With DFT-r2SCAN, we obtain for the Ti-Fe-Be compound Ti3Fe2Be [#123] a ΔEf of -0.21 eV/atom.